DFT results

- PaZrI4 in Cm: r2SCAN+rVV10 convex hull distance ΔE_hull 67 meV per atom, crystal binding energy relative to isolated atoms 4.06 eV per atom, density 6.72 g/cc, ΔHf (incl. SOC) -0.940 eV per atom
- Ag2CuP2O7 in C2/c: r²SCAN convex hull distance ΔE_hull 0.0 meV per atom, crystal binding energy relative to isolated atoms 4.63 eV per atom, density 4.67 g/cc
- Cs2SF6 in P-3m1: r²SCAN convex hull distance ΔE_hull 65 meV per atom, crystal binding energy relative to isolated atoms 3.30 eV per atom, density 4.12 g/cc
- LiPbF3 in #161: r²SCAN convex hull distance ΔE_hull 10 meV per atom, crystal binding energy relative to isolated atoms 4.20 eV per atom, density 7.34 g/cc, ΔHf (incl. SOC) -2.718 eV per atom
- Sc2IrO6 in #136: r²SCAN convex hull distance ΔE_hull 47 meV per atom, crystal binding energy relative to isolated atoms 6.00 eV per atom, density 5.98 g/cc, ΔHf (incl. SOC) -2.425 eV per atom
- V4O3F9 in #1: r2SCAN+U convex hull distance ΔE_hull 18 meV per atom, density 3.50 g/cc
- KTlO in #12: r²SCAN convex hull distance ΔE_hull 0.0 meV per atom, crystal binding energy relative to isolated atoms 3.03 eV per atom, density 6.12 g/cc, ΔHf (incl. SOC) -1.080 eV per atom
- CaMg6NiO8 in P4/mmm: r2SCAN+U convex hull distance ΔE_hull 78 meV per atom, density 3.90 g/cc
- Ba4BiI5 in #71: r2SCAN+rVV10 convex hull distance ΔE_hull 35 meV per atom, crystal binding energy relative to isolated atoms 3.73 eV per atom, density 4.79 g/cc, ΔHf (incl. SOC) -1.838 eV per atom
- Li2MnP4O12 in #62: r2SCAN+U convex hull distance ΔE_hull 10 meV per atom, density 2.88 g/cc
- Gd2TeS2 in #164: r2SCAN+rVV10 convex hull distance ΔE_hull 2 meV per atom, crystal binding energy relative to isolated atoms 5.59 eV per atom, density 6.25 g/cc, ΔHf (incl. SOC) -2.138 eV per atom
- Tl4VF7 in #12: r2SCAN+U convex hull distance ΔE_hull 17 meV per atom, density 7.14 g/cc, ΔHf (incl. SOC) -2.296 eV per atom